MACE-MPA-0 (machine-learned potential) run on MoWIrNi (space group Fmmm) finished: volume of the unit cell (Z = 8) = 452.7 Å³, volume per atom = 14.15 Å³
r²SCAN+rVV10 run on AgPF6 (space group Fm-3m) finished: unit cell volume (32 atoms) = 528.6 Å³, volume per atom = 16.52 Å³